First-principles data

NaCa2AlSe4 [Pmn2_1, orthorhombic] was studied in r2SCAN, of the electrons alone, at long wavelengths, where its n_max − n_min equals 0.093 and its optical index n equals 2.216. Within r2SCAN, Cu4AuGa [Pmmn] is found to have a stiffness coefficient c44 of 23.3 GPa, a stiffness coefficient c55 of 71.4 GPa and a stiffness coefficient c66 of 68.2 GPa. The (100) surface plane of ZrTiAs [I4/mmm, tetragonal] (7.5 Å thick film) was studied in HISS, where its DOS near EF (about ±0.2 eV) equals 0.662 states/eV per atom. Within r2SCAN, CuCr5S8 [F-43m, cubic] is found to have an average QTAIM atomic volume of Cu of 13.8 Å3, an average QTAIM atomic volume of Cr of 10.3 Å3 and an average QTAIM atomic volume of S of 22.6 Å3. Within rev-vdW-DF2, Mg2Al2Se5 [P-3m1, trigonal] (external pressure of 3 GPa) is found to have an electron effective mass m* of 0.17 m0. Within r2SCAN, Nb2MoB2 [P4/mbm] (remark: metallic, and in good metals electrons carry most of the heat) is found to have a Pugh's ratio B/G of 1.39, a longitudinal wave velocity of 8.06 km s⁻¹, a shear-wave speed cs of 4.88 km s⁻¹, an average speed of sound of 5.40 km s⁻¹, a Debye temp. of 698 K and a lower limit of lattice thermal conductivity of 1.9 W m-1 K-1. ordered In0.5Ga0.5N [Pmc2_1, orthorhombic] was studied in r2SCAN, where its orientation-averaged linear expansion coefficient α(300 K) equals 4.1 ppm/K, its mean coefficient of linear thermal expansion from 300 to 1000 K equals 5.5 ppm/K, its coefficient of thermal expansion at 300 K in the full quasiharmonic approximation equals 4.2 ppm/K, its average Gruneisen parameter at 300 K equals 0.86, its thermal pressure coefficient at 300 K equals 2.0 MPa/K and its zero-point lattice expansion ΔV/V equals 0.65 % of volume. CrMnIrGe [F-43m, cubic] was studied in r2SCAN, where its magnetic moment per atom equals 0.4 μB per atom. Nb2TiGeC4 [P3m1] was studied in r2SCAN, where its DOS near EF (about ±0.2 eV) equals 0.430 states/eV per atom, its shear modulus (VRH average) equals 60.75 GPa, its Young's modulus (Voigt–Reuss–Hill average) equals 164.2 GPa, its elastic tensor component C11 equals 283.1 GPa, its elastic tensor component C12 equals 127.2 GPa and its elastic tensor component C13 equals 157.8 GPa. Within r2SCAN+U, CsLi2CeCl6 [R-3] is found to have an energy above the convex hull of 41 meV atom⁻¹ and a crystallographic density Dx of 2.54 g/cm^3. Pd4CuAg [C2/m, monoclinic] (constrained to the Pd4CuIn lattice) was studied in r2SCAN, where its DOS near EF (about ±0.2 eV) equals 1.324 states/eV per atom. Within r2SCAN+rVV10, LiCdIn2Cl5 [Cmc2_1, orthorhombic] is found to have a band center ε_3p − E_VBM of occupied Cl states of -3.27 eV.